Calculated properties

compound, symmetry, system, method, remark, result
Pb3 S1 Se1 Te1, Imm2, -, HSE, doubtful: it includes the strain energy of another functional's geometry, formation energy from the elements -0.51 eV/atom
Na1 O4 Rh1 Zr1, Imma, aluminum incorporated on the zirconium sublattice, r2SCAN with HSE06 band edges, further charges may be stable, emission linewidth at 300 K for electron capture by the 0 charge state 0.51 eV
C16H24Br2O8, P-1, -, r2SCAN+rVV10, -, energy above the convex hull 201 meV atom⁻¹; energy of cohesion 4.50 eV/atom; mass density 1.78 g/cm3
Al1 Cu1 Pt2 Y1, I4̄m2, -, r²SCAN, -, n(Y 4d) per atom summed over filled states 1.9; mean energy of the filled yttrium 4d states measured from the Fermi level -3.14 eV; n(Pt 5d) per atom summed over filled states 9.1; mean energy of the filled platinum 5d states measured from the Fermi level -3.70 eV; n(Cu 3d) per atom summed over filled states 9.7; mean energy of the filled copper 3d states measured from the Fermi level -2.85 eV
Ag5 F2 O4 P1, Amm2, -, r2SCAN + SOC, "The undoped crystal's own electrons and holes change the coefficient by 10 μV/K or more up to 10¹⁸ per cm³ at 300 K, up to 10¹⁹ at 600 K and up to 10²⁰ at 900 K, and the second set's often at heavier doping and lower temperature too. Those values, of which some even have their sign reversed, hang on the gap, and on giving electrons and holes the same relaxation time. r2SCAN usually makes a gap too narrow. HSE06 gives these bands a gap of 1.47 eV", undoped electrical conductivity over relaxation time along the c axis at 300 K 0.0029 ×10¹⁸ per Ω m s; undoped electrical conductivity over relaxation time along the c axis at 600 K 0.23 ×10¹⁸ per Ω m s; undoped electrical conductivity over relaxation time along the c axis at 900 K 1.2 ×10¹⁸ per Ω m s
Mg4 Ni1 Sn1, Immm, "(001) surface plane, no spin", r²SCAN, -, surface energy σ 0.56 J/m2
Ag1 Mn2 Ti3, P4/mmm, -, r²SCAN, -, mean imaginary part of the interband dielectric function from 800 to 2500 nm 36
Cd1 Mg1 Te2, Pmn2₁, hydrogen interstitial, DD-RSH-CAM, -, (1-/1+) transition level above the valence band 1.52 eV; (1-/1+) transition level below the conduction band 1.39 eV
S4 Te2 Zr3, P3̄m1, -, r2SCAN+D3(BJ), -, mass density 4.785 g/cm3; mean nearest-neighbour (NN) spacing 2.637 Å; lattice parameter a 3.763 Å; average Zr-site bond length (first coordination sphere) 2.564 Å
Cd2 Hg3 S1 Te4, Cm, -, PBEsol+D3(BJ), doubtful: it includes the strain energy of another functional's geometry, formation energy from the elements -0.16 eV/atom
Cr2 Ge1 Mn1 Te6, R3, -, r2SCAN+rVV10, -, n(Ge 4p) per atom summed over filled states 2.3; n(Te 5s) per atom summed over filled states 1.8; mean energy of the filled tellurium 5s states measured from the Fermi level -11.41 eV; n(Te 5p) per atom summed over filled states 4.4; mean energy of the filled tellurium 5p states measured from the Fermi level -2.94 eV
Ga3 Pt12 Sn1, P4/mmm, -, r²SCAN, -, n(Pt 5d) per atom summed over filled states 8.9; mean energy of the filled platinum 5d states measured from the Fermi level -3.41 eV; n(Ga 4s) per atom summed over filled states 1.3; mean energy of the filled gallium 4s states measured from the Fermi level -6.63 eV; n(Ga 4p) per atom summed over filled states 2.1; mean energy of the filled gallium 4p states measured from the Fermi level -4.92 eV
B1 Be4 N1 O4, Cmc2₁, -, r²SCAN, -, magnetization M 0.00 Bohr magnetons per atom
hafnium pentatelluride (HfTe₅), Cm, "isolated sheet, 2 layers", rVV10, -, energy of cleavage 0.38 J/m2
Rh2 Sb1, Pnma, -, r²SCAN, -, average Bader volume per Rh atom 16.2 Å3; average Bader volume per Sb atom 15.9 Å3
thallous phosphate (Tl₃PO₄), P6₃, -, r2SCAN shifted to the HSE06 gap, -, zero-frequency electronic refractive index 2.08; optical dielectric constant 4.32; refractive index at 589 nm 2.17; long-wavelength refractive-index anisotropy 0.043; double refraction for 589 nm light 0.060; reciprocal dispersive power 16
Ge2 Mn1 Ni3, P6₃/mmc, -, r²SCAN, -, compression modulus 150 GPa
La4Zn2GaAl, R-3m, -, r²SCAN, -, shear modulus 26.7 GPa; E 68.1 GPa; Poisson's ratio 0.28; mass density 6.02 g/cm3; inverse volume compressibility 50.4 GPa; elastic anisotropy (universal index) 0.68
ScMg2Pd3, Cmmm, -, r²SCAN, -, n(Sc 3d) per atom summed over filled states 1.8; mean energy of the filled scandium 3d states measured from the Fermi level -2.58 eV; n(Pd 4d) per atom summed over filled states 9.5; mean energy of the filled palladium 4d states measured from the Fermi level -3.41 eV
La1 Sc3, P6̄m2, -, r²SCAN, -, Vzz(La) -15.6 ×10²¹ V/m²; asymmetry parameter of the electric field gradient at La 0.00; modulus of the lanthanum nuclear quadrupole coupling e²Qq/h 77.5 MHz; highest La NQR frequency 16.6 MHz
FeGaCm₃S₇, P6₃, -, r²SCAN, -, Vzz(Fe) 15.3 ×10²¹ V/m²; asymmetry parameter of the electric field gradient at Fe 0.24; Vzz(Ga) -0.30 ×10²¹ V/m²; asymmetry parameter of the electric field gradient at Ga 0.19; modulus of the gallium nuclear quadrupole coupling e²Qq/h 1.25 MHz; highest Ga NQR frequency 0.628 MHz
Be1 Mg3 S4, I4̄2m, -, vdW-DF2, -, directional harmonic mean hole mass ⟨1/mh*⟩⁻¹ 0.671 m0
Er1 Fe3 N4, I4̄2m, -, r²SCAN, -, formation energy from the elements -0.52 eV/atom
Ba1 O4 Sr3, Pm3̄m, "arsenic incorporated on the oxygen sublattice (next to 6 Sr), 1 in 16", HSE, "doubtful: differences from other cells or methods may come from unequal k-meshes, smearings or other settings", max. atomic spin moment ms 0.354 μ_B